Q: What does PET-MAD-S 1.6 (machine-learned potential) give for Ag2CdGeSe2Te2 in C2?
A: The unit-cell volume (16 atoms) is 467.3 Å³.

Task: estimate the EAM (force field) result for L12 Cu3Au in Pm-3m.
Answer: unit cell volume (4 atoms) 52.74 Å³

Task: estimate the PBEsol result for Li2PdH4 in I4/mmm.
Answer: cell volume V (Z = 2) 113.4 Å³

Q: What does PET-OMat-S (machine-learned potential) give for Co3Fe in C2/m?
A: The conventional cell volume (8 atoms) is 88.65 Å³.

Q: What does WC give for Pd2Ni2GeSi3 in Pm?
A: The cell volume (8 atoms) is 110.0 Å³ and the volume per atom is 13.75 Å³.

Task: estimate the LDA result for VN in P63/mmc.
Answer: unit-cell volume (Z = 2) 32.99 Å³

Task: estimate the PET-MAD-S 1.6 (machine-learned potential) result for Al3P2As in P3m1.
Answer: cell volume 127.8 Å³ and number of formula units Z 1

Task: estimate the r2SCAN+rVV10 result for CuHgSI in Pna21.
Answer: cell volume (16 atoms) 413.0 Å³

Q: What does PBE give for SnSi5C6 in P3m1?
A: The cell volume (Z = 1) is 138.9 Å³.

Task: estimate the PBEsol result for InGaAl2O6 in P1 (remark: doubtful: it relaxed to a cell whose proportions differ from the given one's by over 8%).
Answer: conventional cell volume 107.4 Å³ and number of atoms in the cell 10

Task: estimate the PET-OMat-S (machine-learned potential) result for Ta3B4 in Immm.
Answer: unit-cell volume 145.9 Å³ and number of atoms in the cell 14

Q: What does LDA give for Zn3SeTe2 in C222?
A: The volume of the unit cell is 273.3 Å³ and the number of formula units Z is 2.

Task: estimate the PBE result for AuCuSn2 in P-6m2.
Answer: unit cell volume 172.0 Å³ and number of formula units Z 2

Task: estimate the r²SCAN result for MoRu4Ga3 in I4/mmm.
Answer: cell volume V 220.5 Å³, number of formula units Z 2 and volume per atom 13.78 Å³

Q: What does r²SCAN give for Mg2InTaO6 in R3?
A: The volume of the unit cell (hexagonal axes, 30 atoms) is 336.0 Å³.

Task: estimate the PBE result for CsSrPS4 in P21.
Answer: cell volume 425.3 Å³, number of atoms in the cell 14 and volume per atom 30.38 Å³

Task: estimate the r²SCAN result for Hf3NbN4 in C2/c.
Answer: unit cell volume (32 atoms) 362.8 Å³ and volume per atom 11.34 Å³

Task: estimate the r²SCAN result for Rb3ScNb2O8 in P-3m1.
Answer: conventional cell volume (Z = 1) 247.0 Å³

Task: estimate the SevenNet-l3i5 (machine-learned potential) result for AgBi2S3Br in P21/m.
Answer: conventional cell volume (14 atoms) 348.2 Å³

Task: estimate the HSE06 result for GaSb2BP4 in Pm.
Answer: cell volume V 178.8 Å³, number of atoms in the cell 8 and volume per atom 22.35 Å³

Q: What does PBEsol give for Fe4Co8Si3Ge in Pm-3m?
A: The cell volume (16 atoms) is 172.8 Å³.

Task: estimate the rigid-ion Morse (force field) result for ZrSnO4 in Cmmm.
Answer: unit-cell volume (12 atoms) 148.6 Å³

Q: What does PBE give for CaYb2Ga2H2 in I4/mmm?
A: The unit cell volume (Z = 2) is 263.2 Å³.

Q: What does BEEF-vdW give for TaNi6Cd in P4/mmm?
A: The cell volume V is 102.9 Å³, the number of formula units Z is 1 and the volume per atom is 12.87 Å³.

Q: What does r²SCAN give for Hf5Co4Zn in P4/mmm?
A: The conventional cell volume (Z = 1) is 162.9 Å³ and the volume per atom is 16.29 Å³.

Q: What does PBEsol give for LuTaAs2 in P63/mmc?
A: The unit cell volume is 154.7 Å³ and the number of atoms in the cell is 8.

Task: estimate the GFN1-xTB (tight binding) result for SnSi3C2Ge2 in Pm.
Answer: volume of the conventional unit cell 130.0 Å³ and number of formula units Z 1

Task: estimate the vdW-DF3-opt2 result for Ba8Zr3TiSe2S14 in C2/m.
Answer: unit cell volume 1518 Å³, number of atoms in the cell 56 and volume per atom 27.11 Å³

Q: What does r²SCAN give for W3O6(BO3)2 in P-3?
A: The conventional cell volume is 216.2 Å³ and the number of formula units Z is 1.

Task: estimate the PBE result for NbAs in Fm-3m.
Answer: volume of the unit cell (8 atoms) 148.2 Å³

Q: What does BLYP give for HgIn2S4 thiospinel?
A: The cell volume is 1440 Å³, the number of formula units Z is 8 and the volume per atom is 25.71 Å³.

Q: What does SevenNet-l3i5 (machine-learned potential) give for Zn3Al in Pm-3m?
A: The unit-cell volume is 62.16 Å³ and the number of formula units Z is 1.